Computed values

- (001) defect chalcopyrite ZnAl$_{2}$Se$_{4}$ surface, a half layer of Al termination above 2 Se: DFT-r2SCAN mean surface energy 0.78 J/m², filled surface states above valence top 1.89 eV, empty surface states below conduction bottom 0.19 eV, mean tensile surface stress averaged over directions -0.4 N/m
- (10$\bar{1}$4) Sb$_{16}$Te$_{3}$ surface (R$\bar{3}$m), Sb termination above Sb, Sb, Te and Sb and, on the other side, Te termination above Sb: r2SCAN+rVV10 mean surface energy 0.49 J/m², mean tensile surface stress averaged over directions 0.9 N/m
- (100) MnN surface (F$\bar{4}$3m), Mn termination above N and, on the other side, N termination above Mn: DFT-r2SCAN mean surface energy 2.15 J/m², mean tensile surface stress averaged over directions 0.4 N/m
- (110) ZnSnSbAs surface (Cc), a half layer of Sb termination above Zn: r2SCAN+rVV10 mean surface energy 0.73 J/m², mean tensile surface stress averaged over directions 1.7 N/m
- (10$\bar{1}$1) Ba$_{4}$SrCa$_{8}$ surface (R$\bar{3}$m), a half layer of Ca termination above Sr and, on the other side, a half layer of Ca termination above Ba, Ca, Ca, Ba, Ca, Ca, Ba, Ca and Ca: DFT-r2SCAN mean surface energy 0.49 J/m², mean tensile surface stress averaged over directions 0.1 N/m
- CoRu7 (P-6m2), (10-11) surface, ending in CoRu over 2 Ru and, on the other side, ending in 2 Ru over 2 Ru and 2 Ru: DFT-r2SCAN mean surface energy 3.13 J/m², mean tensile surface stress averaged over directions 3.3 N/m
- (021) ScGa$_{7}$N$_{8}$ surface (Cm), Ga$_{4}$N$_{4}$ termination above ScGa$_{3}$N$_{4}$ and, on the other side, ScGa$_{3}$N$_{4}$ termination above Ga$_{4}$N$_{4}$: DFT-r2SCAN mean surface energy 1.70 J/m², filled surface states above valence top 0.26 eV, empty surface states below conduction bottom 0.22 eV, mean tensile surface stress averaged over directions -0.7 N/m
- (10$\bar{1}$0) YV$_{6}$Sn$_{6}$ surface (P6/mmm), 2 Sn termination above 4 V and, on the other side, YV$_{2}$Sn$_{2}$ termination above 2 Sn: DFT-r2SCAN mean surface energy 1.59 J/m², mean tensile surface stress averaged over directions 0.6 N/m
- (20$\bar{1}$) Co$_{2}$Ir surface (Cm), CoIr$_{2}$ termination above 3 Co and, on the other side, 3 Co termination above CoIr$_{2}$: DFT-r2SCAN mean surface energy 2.22 J/m², mean tensile surface stress averaged over directions 2.3 N/m
- YAg2Zn3 (P6/mmm), (10-10) surface, ending in half a plane of Ag over 2 Zn and, on the other side, ending in half a plane of Ag over YZn: DFT-r2SCAN mean surface energy 1.24 J/m², mean tensile surface stress averaged over directions 0.8 N/m
- Be2Ge2AsP3 (C2), (11-1) surface, ending in As over BeGe and, on the other side, ending in GeP over BeP: DFT-r2SCAN mean surface energy 1.06 J/m², empty surface states below conduction bottom 0.47 eV, mean tensile surface stress averaged over directions 0.6 N/m
- (001) CaCuIn$_{2}$ surface (Cmcm), CaCu termination above In and, on the other side, In termination above In: DFT-r2SCAN mean surface energy 1.05 J/m², mean tensile surface stress averaged over directions 0.2 N/m
- (101) Al$_{17}$O$_{21}$N$_{3}$ surface (P1), Al termination above AlO$_{4}$, Al, Al$_{2}$O$_{3}$ and N and, on the other side, Al$_{2}$O$_{3}$ termination above O: DFT-r2SCAN mean surface energy 2.03 J/m², mean tensile surface stress averaged over directions -0.3 N/m
- (100) RuIn$_{3}$ surface (P4$_{2}$/mnm), 2 In termination above RuIn$_{2}$ and, on the other side, RuIn$_{2}$ termination above RuIn$_{2}$: DFT-r2SCAN mean surface energy 1.31 J/m², mean tensile surface stress averaged over directions 1.0 N/m
- LaFeGe3 (I4mm), (101) surface, ending in La over Ge and, on the other side, ending in Ge over Ge and Fe: DFT-r2SCAN mean surface energy 1.17 J/m², mean tensile surface stress averaged over directions 1.0 N/m
- (0001) Y$_{3}$NiZn$_{3}$Ge$_{2}$ surface (P$\bar{6}$2m), Zn$_{3}$Ge$_{2}$ termination above Y$_{3}$Ni and, on the other side, Y$_{3}$Ni termination above Zn$_{3}$Ge$_{2}$: DFT-r2SCAN mean surface energy 1.78 J/m², mean tensile surface stress averaged over directions 0.5 N/m
- (0001) Hf$_{2}$GaC surface (P6$_{3}$/mmc), Hf termination above C and, on the other side, Ga termination above Hf: DFT-r2SCAN mean surface energy 2.20 J/m², mean tensile surface stress averaged over directions 2.9 N/m
- (10$\bar{1}$1) Sc$_{3}$IrGa$_{5}$ surface (P$\bar{6}$2m), Ga termination above Sc and, on the other side, Sc termination above Ga: DFT-r2SCAN mean surface energy 1.69 J/m², mean tensile surface stress averaged over directions 0.6 N/m
- (100) Yb$_{2}$MgS$_{4}$ surface (Fd$\bar{3}$m), a half layer of Mg termination above Yb$_{2}$S$_{4}$: DFT-r2SCAN mean surface energy 0.60 J/m², mean tensile surface stress averaged over directions 1.1 N/m
- (010) Mn$_{2}$CoAl$_{2}$B$_{2}$ surface (Cmmm), Al termination above Co and, on the other side, Mn termination above B: DFT-r2SCAN mean surface energy 1.90 J/m², mean tensile surface stress averaged over directions 1.1 N/m
- Sr6Y2Al4O15 (C2), (001) surface, ending in SrO over Sr and, on the other side, ending in Sr over O: DFT-r2SCAN mean surface energy 1.30 J/m², filled surface states above valence top 0.90 eV, empty surface states below conduction bottom 1.24 eV, mean tensile surface stress averaged over directions -0.6 N/m
- (10$\bar{1}$1) CuPt-ordered In$_{2}$SbAs surface (R3m), Sb termination above In and, on the other side, In termination above As: r2SCAN+rVV10 mean surface energy 0.68 J/m², mean tensile surface stress averaged over directions 0.7 N/m
- ZnGaAlTe4 (I-4), (110) surface, ending in half a plane of GaTe2 over Te: r2SCAN+rVV10 mean surface energy 0.59 J/m², filled surface states above valence top 0.48 eV, mean tensile surface stress averaged over directions 0.1 N/m
- Nb4FeP (P4/mcc), (110) surface, ending in 2 Nb over Nb and, on the other side, ending in Nb over FeP: DFT-r2SCAN mean surface energy 2.55 J/m², mean tensile surface stress averaged over directions 0.9 N/m
- Sr3Nb4O12 (Im-3), (100) surface, ending in Sr3O4 over 2 O and, on the other side, ending in 2 O over Nb4O4: DFT-r2SCAN mean surface energy 1.14 J/m², mean tensile surface stress averaged over directions 1.4 N/m
- CoNb3S6 (P6322), (10-11) surface, ending in S over S, Nb, S, S, Nb, S, S, Nb, S and Co and, on the other side, ending in Nb over S, S, Nb, S and Co: DFT-r2SCAN mean surface energy 1.40 J/m², mean tensile surface stress averaged over directions 0.6 N/m
- (111) BaMgCoF$_{6}$ surface (C2/c), F termination above F and Co and, on the other side, F termination above F and Mg: r2SCAN+U mean surface energy 0.67 J/m², empty surface states below conduction bottom 0.66 eV, mean tensile surface stress averaged over directions 0.4 N/m
- (010) Ca$_{2}$InN surface (Cmcm), a half layer of In termination above In and, on the other side, a half layer of In termination above Ca: DFT-r2SCAN mean surface energy 1.03 J/m², mean tensile surface stress averaged over directions 0.2 N/m
- (100) Hf$_{2}$NbSb surface (P4/mmm), 2 Hf termination above NbSb and, on the other side, NbSb termination above 2 Hf: DFT-r2SCAN mean surface energy 2.03 J/m², mean tensile surface stress averaged over directions 2.0 N/m
- (11$\bar{2}$1) DyPdZn surface (P$\bar{6}$2m), PdZn termination above Dy and, on the other side, 2 Pd termination above 2 Dy: DFT-r2SCAN mean surface energy 1.19 J/m², mean tensile surface stress averaged over directions 0.8 N/m
- Yb2Ru2O7 (Fd-3m), (110) surface, ending in half a plane of O over YbRu and, on the other side, ending in half a plane of O over YbRuO3: DFT-r2SCAN mean surface energy 1.66 J/m², mean tensile surface stress averaged over directions 0.0 N/m
- (111) HfNiIrAl surface (F$\bar{4}$3m), Hf termination above Ir and, on the other side, Ni termination above Al: DFT-r2SCAN mean surface energy 2.12 J/m², mean tensile surface stress averaged over directions 3.9 N/m